| compound | space group | method | remark | result |
|---|---|---|---|---|
| K2FeF5·H2O | C2/c | r2SCAN+U | - | band gap pressure coefficient -17.4 meV/GPa; calculated derivative of the band gap with respect to ln V 0.50 eV; calculated V(∂Eg^dir/∂V) 0.49 eV; logarithmic derivative of the magnetic moment with respect to volume 0.01; bulk modulus 28.6 GPa |
| C14H9O10S2Yb | P-1 | r2SCAN+rVV10 | - | band gap pressure coefficient 32.6 meV/GPa; calculated derivative of the band gap with respect to ln V -0.58 eV; calculated V(∂Eg^dir/∂V) -0.57 eV; bulk modulus 17.8 GPa |
| argyrodite Ag7PSe6 | - | DFT-r2SCAN | - | band gap pressure coefficient -8.5 meV/GPa; calculated derivative of the band gap with respect to ln V 0.36 eV; calculated V(∂Eg^dir/∂V) 0.36 eV; bulk modulus 42.4 GPa |
| CaMnAl4SiO3(PO4)3(OH)5 | C2/m | r2SCAN+U | - | band gap pressure coefficient 25.2 meV/GPa; calculated derivative of the band gap with respect to ln V -2.75 eV; calculated V(∂Eg^dir/∂V) -2.74 eV; logarithmic derivative of the magnetic moment with respect to volume 0.01; bulk modulus 109 GPa |
| Fe7Sb10O18Cl8 | P-1 | r2SCAN+U+rVV10 | - | band gap pressure coefficient -51.5 meV/GPa; calculated derivative of the band gap with respect to ln V 1.58 eV; calculated V(∂Eg^dir/∂V) 1.53 eV; logarithmic derivative of the magnetic moment with respect to volume 0.02; bulk modulus 30.7 GPa |
| C8H8OS2 | P21 | r2SCAN+rVV10 | - | band gap pressure coefficient -121 meV/GPa; calculated derivative of the band gap with respect to ln V 1.54 eV; calculated V(∂Eg^dir/∂V) 0.70 eV; bulk modulus 12.7 GPa |
| cuspidine-type Nd4Ga2O9 | - | DFT-r2SCAN | 4f levels left out | band gap pressure coefficient 25.6 meV/GPa; calculated derivative of the band gap with respect to ln V -3.17 eV; calculated V(∂Eg^dir/∂V) -3.17 eV; bulk modulus 124 GPa |
| ZnCoGeO4 | P4122 | r2SCAN+U | - | band gap pressure coefficient 26.7 meV/GPa; calculated derivative of the band gap with respect to ln V -4.99 eV; calculated V(∂Eg^dir/∂V) -4.95 eV; logarithmic derivative of the magnetic moment with respect to volume 0.06; bulk modulus 187 GPa |